{"formula": "La4Ni3Ir", "sg": "Pmm2", "xc": "DFT-r2SCAN", "ε1 at 633 nm": -0.47, "absorptive part ε2 of the complex permittivity for 633 nm light": 24}
{"formula": "Pt3GeSi2", "sg": "P21/m", "xc": "DFT-r2SCAN", "ε1 at 633 nm": 4.2, "absorptive part ε2 of the complex permittivity for 633 nm light": 16}